Computed values

Q: What does DFT (PBEsol) give for Zr<sub>2</sub>W<sub>2</sub>N<sub>3</sub> [C2/m, monoclinic] (-1.6% [100] uniaxial strain)?
A: The cell volume per atom is 12.1 Å³ per atom.

Task: estimate the r2SCAN meta-GGA result for Mg<sub>2</sub>FeCo<sub>3</sub> [R-3m, rhombohedral].
Answer: Drude plasma frequency 6.19 eV, root-mean-square Fermi velocity 5.90 ×10⁵ m/s, ρ·λ 9.38 ×10⁻¹⁶ Ω m², minimum plasma frequency 6.16 eV, largest intraband plasma frequency 6.24 eV and ρλ product along the best axis 8.85 ×10⁻¹⁶ Ω m²